DFT results

[hybrid DFT (HSE06)] GaNbO4 (F-43m): lowest ω_opt(Γ) (< 0 if imaginary) = 36.93 cm⁻¹
[r2SCAN+rVV10] amorphous 14.7Na2O·16.2K2O·18.4BaO·50.7P2O5 (remark: a learned potential made the glass): amorphous limit of thermal conductivity (Cahill–Pohl) at 300 K = 0.70 W m⁻¹ K⁻¹, Cahill–Pohl κ_min in the high-temperature limit = 0.74 W m⁻¹ K⁻¹, longitudinal elastic wave speed = 3.93 km s⁻¹, transverse speed of sound = 2.04 km s⁻¹
[DFT (r2SCAN)] monoclinic Sc4GeAs2Se (#10), (111) face, Sc4GeAs2Se-terminated, with Sc4GeAs2Se beneath: outward displacement of the outermost Sc atoms relative to the slab centre = -0.11 Å, outward displacement of the outermost Se atoms relative to the slab centre = 0.07 Å, outward displacement of the outermost As atoms relative to the slab centre = 0.10 Å, outward displacement of the outermost Ge atoms relative to the slab centre = 0.12 Å
[hybrid DFT (HSE06)] a-La18.18Si18.18O63.64 (at.%), V_{O}, avg. over sites (remark: this method missed its lab check; a learned potential made the glass): vertical trap level above the valence band edge for q = +1 → +2 = 1.06 eV, E_CBM − ε_vert(+1→+2) = 4.78 eV, vertical trap level above the valence band edge for q = +1 → 0 = 4.79 eV, E_CBM − ε_vert(+1→0) = 1.04 eV, vertical trap level above the valence band edge for q = 0 → +1 = 0.79 eV, E_CBM − ε_vert(0→+1) = 5.05 eV
[DFT (r2SCAN)] triclinic CuZnMo2O8 (#1): shear elastic modulus = 25.1 GPa, modulus of elasticity = 67.1 GPa, ν = 0.34, density = 4.34 g/cc, hydrostatic bulk modulus = 62.0 GPa, A_U = 0.63
[DFT (r2SCAN)] monoclinic Ra4CmIr3O12 (#12): abs(m_s) on Cm (SOC) = 5.93 μB
[r2SCAN with spin–orbit coupling] beta-PrZnPO (R-3m): intrinsic S at T = 900 K (DOS scattering model) = 499 μV K⁻¹
[DFT (r2SCAN)] orthorhombic BaInBrF (#63): formation enthalpy = -2.51 eV/atom